Formula  Symmetry  System  Theory  Remark  Result
LuAg5F8  I-4  -  DFT-r2SCAN  -  avg. Bader charge (Ag) 0.76 e; avg. Bader charge (Lu) 2.35 e; avg. Bader charge (F) -0.77 e
Sr2NiScPO3  P4/nmm  -  DFT-r2SCAN  -  Sr 4d contribution to N(E_F) in states per eV per Sr atom 0.076; Ni 3d contribution to N(E_F) in states per eV per Ni atom 0.62; Sc 3d contribution to N(E_F) in states per eV per Sc atom 0.013; P 3p contribution to N(E_F) in states per eV per P atom 0.49; O 2p contribution to N(E_F) in states per eV per O atom 0.008
Mg3Sn4  R-3m  -  DFT-r2SCAN  -  electronic DOS at the Fermi energy 0.42 per eV per atom
Y3Ni6Sn5  Immm  -  DFT-r2SCAN  -  optical absorption per unit volume of a small spherical particle in water between 400 and 700 nm 17 μm²/μm³; optical absorption per unit volume of a small spherical particle in water between 700 and 1350 nm 6.6 μm²/μm³
HfZrNiGa3  R3m  -  HSE12s  -  average DOS within approximately ±0.4 eV of the Fermi level 0.599 states/eV per atom
PdHf2O5  P-1  -  DFT-r2SCAN  -  volume per atom 11.8 A^3/atom
Ba2Pd3Sn4Bi  P-4m2  -  DFT-r2SCAN  -  real part of the dielectric function at 633 nm -3.8; dielectric loss factor ε″ at 633 nm wavelength 15
C11H9Cl2N3O  P-1  -  DFT-HSE06  -  calculated minimum direct energy gap 3.81 eV; calculated band gap including spin-orbit coupling 3.81 eV
a-Ta0.6Ga0.4O2.1 on top of 4H-SiC  -  -  r²SCAN with hybrid band edges  a learned potential made the glass  VBO (hole barrier) 2.445 eV
Mg3Pd4Ga4  Immm  -  DFT-r2SCAN  -  elastic tensor component C44 28.2 GPa; elastic tensor component C55 36.4 GPa; elastic tensor component C66 43.5 GPa
Ti8Ga4N  P4/mmm  partner: MgO(001)  DFT-PBEsol  -  PBEsol work of adhesion W_ad with MgO(001) 2.13 J m-2
In2Cr2TiS6  C2/m  -  DFT-r2SCAN  -  out-of-plane hole effective mass (⊥ ab) 0.17 mₑ; hole eff. mass (a direction) 1.1 mₑ; hole mass along the b-axis 1.3 mₑ